{"compound": "LiTlSnP2", "space_group": "P-4m2", "method": "PBE", "unit-cell volume [Å³]": 137.3, "number of atoms in the cell": 5}
{"compound": "BaInO2I", "space_group": "Cmcm", "method": "PBEsol", "unit-cell volume [Å³]": 503.3, "number of atoms in the cell": 20, "volume per atom [Å³]": 25.17}
{"compound": "NiAs-type BaO", "space_group": "P63/mmc", "method": "rigid-ion Morse (force field)", "unit-cell volume (4 atoms) [Å³]": 83.57}
{"compound": "MgCd2Hg2Se5", "space_group": "C2/m", "method": "PET-OMAD-S (machine-learned potential)", "unit-cell volume [Å³]": 444.3, "number of formula units Z": 2}
{"compound": "KFe2P2", "space_group": "I4/mmm", "method": "r2SCAN", "unit-cell volume (10 atoms) [Å³]": 195.9}
{"compound": "Zr2Pt2InBi", "space_group": "I-42d", "method": "PBE", "unit-cell volume [Å³]": 544.8, "number of atoms in the cell": 24}
{"compound": "BiSbAsPO10", "space_group": "P1", "method": "PBE", "unit-cell volume [Å³]": 198.7, "number of formula units Z": 1, "volume per atom [Å³]": 14.20}
{"compound": "Cd2AsCl", "space_group": "P3m1", "method": "MACE-MPA-0 (machine-learned potential)", "unit-cell volume (4 atoms) [Å³]": 127.6}
{"compound": "Ti5VSe10", "space_group": "P-1", "method": "r2SCAN", "unit-cell volume [Å³]": 342.7, "number of atoms in the cell": 16, "volume per atom [Å³]": 21.42}
{"compound": "VTaP2", "space_group": "P-3m1", "method": "PBEsol", "unit-cell volume (Z = 1) [Å³]": 56.81}
{"compound": "Sr6AgN", "space_group": "C2/m", "method": "HSE06", "unit-cell volume (16 atoms) [Å³]": 652.0}
{"compound": "In2AlPAs2", "space_group": "P3m1", "method": "SCAN", "unit-cell volume [Å³]": 304.8, "number of atoms in the cell": 12}
{"compound": "Na2NiCr3O8", "space_group": "R-3m", "method": "PBE+U", "unit-cell volume (hexagonal axes) [Å³]": 483.0, "number of atoms in the cell": 42}
{"compound": "TaSiTe", "space_group": "P4/nmm", "method": "r2SCAN+rVV10", "unit-cell volume [Å³]": 125.9, "number of atoms in the cell": 6, "volume per atom [Å³]": 20.98}
{"compound": "Mg2CdZn2Te5", "space_group": "C2", "method": "r2SCAN+rVV10", "unit-cell volume [Å³]": 628.2, "number of formula units Z": 2}
{"compound": "InAl2N2Sb", "space_group": "I-4m2", "method": "PBEsol", "unit-cell volume (12 atoms) [Å³]": 203.6}
{"compound": "BeTeO4", "space_group": "I-4", "method": "HSE06", "unit-cell volume [Å³]": 184.4, "number of atoms in the cell": 12}
{"compound": "Au4Sn5", "space_group": "P63/mmc", "method": "r2SCAN", "unit-cell volume (18 atoms) [Å³]": 428.6}
{"compound": "Pd4Zn", "space_group": "R-3m", "method": "r2SCAN", "unit-cell volume (hexagonal axes) [Å³]": 219.6, "number of formula units Z": 3}
{"compound": "beryllium chloride (BeCl2)", "space_group": "I213", "method": "r2SCAN0", "unit-cell volume [Å³]": 955.4, "number of atoms in the cell": 36}
{"compound": "TiAl2", "space_group": "Cmcm", "method": "r2SCAN", "unit-cell volume (12 atoms) [Å³]": 191.6}
{"compound": "NaGaGeSe4", "space_group": "I-4", "method": "LDA", "unit-cell volume [Å³]": 364.3, "number of formula units Z": 2}
{"compound": "B19 VPt", "method": "MEAM (force field)", "unit-cell volume (Z = 2) [Å³]": 56.16, "volume per atom [Å³]": 14.04}
{"compound": "CSi5", "space_group": "P-3m1", "method": "PET-OMAD-S (machine-learned potential)", "unit-cell volume [Å³]": 211.7, "number of atoms in the cell": 12}
{"compound": "Al7P2As5", "space_group": "R3m", "method": "PET-OMAD-S (machine-learned potential)", "unit-cell volume (hexagonal axes) [Å³]": 930.7, "number of atoms in the cell": 42}
{"compound": "CrFeAlB2", "space_group": "Cmcm", "method": "r2SCAN", "unit-cell volume (Z = 4) [Å³]": 184.8}
{"compound": "cubic zirconium nitride", "method": "BLYP", "unit-cell volume (Z = 4) [Å³]": 100.3}
{"compound": "Pb3SnHgS5", "space_group": "R3m", "method": "PBEsol", "unit-cell volume (hexagonal axes, 30 atoms) [Å³]": 724.0, "volume per atom [Å³]": 24.13}
{"compound": "SrHfC3N6", "space_group": "R3", "method": "PBEsol", "unit-cell volume (hexagonal axes, 33 atoms) [Å³]": 525.8}
{"compound": "KSr4O4F", "space_group": "I4/m", "method": "HSEsol", "unit-cell volume (Z = 2) [Å³]": 340.2}
{"compound": "Ca2Pd6As2P3", "space_group": "I4/mmm", "method": "r2SCAN", "unit-cell volume (Z = 2) [Å³]": 445.4}
{"compound": "cubic perovskite barium stannate", "method": "vdW-DF2", "unit-cell volume [Å³]": 79.44, "number of atoms in the cell": 5}